Task: estimate the PBE+D3(BJ) result for In₃GaSe₄ in Cm.
Answer: volume of the conventional unit cell 449.5 Å³, number of formula units Z 2 and volume per atom 28.09 Å³

Q: What does r²SCAN+rVV10 give for InGe₂SbTe₅ in P3m1?
A: The volume of the conventional unit cell is 268.5 Å³, the number of formula units Z is 1 and the volume per atom is 29.83 Å³.

Task: estimate the r²SCAN result for BaSrZnAs₂ in Cmc2₁.
Answer: volume of the conventional unit cell (20 atoms) 577.6 Å³ and volume per atom 28.88 Å³

Task: estimate the vdW-DF result for In₂PSb in R3m.
Answer: volume of the conventional unit cell (hexagonal axes) 798.5 Å³, number of formula units Z 6 and volume per atom 33.27 Å³

Q: What does PBEsol give for Rb₄SSe in P4/mmm?
A: The volume of the conventional unit cell is 238.8 Å³, the number of atoms in the cell is 6 and the volume per atom is 39.80 Å³.

Q: What does PBEsol give for Li₂TaNbSe₆ in R3̄?
A: The volume of the conventional unit cell (hexagonal axes, 30 atoms) is 629.9 Å³ and the volume per atom is 21.00 Å³.

Q: What does r²SCAN give for Na3B5O8S in P21/c?
A: The volume of the conventional unit cell is 779.3 Å³ and the number of formula units Z is 4.

Task: estimate the r²SCAN+rVV10 result for CsBi₂Cl₇ in Cmmm.
Answer: volume of the conventional unit cell (Z = 2) 641.8 Å³

Task: estimate the LDA result for alpha-nitrogen (N).
Answer: volume of the conventional unit cell (8 atoms) 137.8 Å³ and volume per atom 17.22 Å³

Q: What does PBEsol give for LiAg₂Cd in Fm3̄m?
A: The volume of the conventional unit cell (16 atoms) is 270.6 Å³.

Q: What does r²SCAN+D4 give for SiSe in Cmc21?
A: The volume of the conventional unit cell (Z = 4) is 178.6 Å³.

Task: estimate the PBE+D3(BJ) result for CuPt-ordered InGaSb₂ in R3m.
Answer: volume of the conventional unit cell (hexagonal axes) 382.9 Å³, number of formula units Z 3 and volume per atom 31.91 Å³

Q: What does r²SCAN give for Rh₂Sn₃ in P3̄m1?
A: The volume of the conventional unit cell is 97.90 Å³, the number of atoms in the cell is 5 and the volume per atom is 19.58 Å³.

Q: What does PET-OMAD-S (machine-learned potential) give for Na2BaSrBi2 in P-4m2?
A: The volume of the conventional unit cell (6 atoms) is 240.4 Å³.

Task: estimate the r²SCAN+rVV10 result for Pt2Te4Cl in R-3m.
Answer: volume of the conventional unit cell (hexagonal axes) 522.7 Å³ and number of atoms in the cell 21

Q: What does r²SCAN give for Mg3Al in Fmmm?
A: The volume of the conventional unit cell (Z = 4) is 331.0 Å³.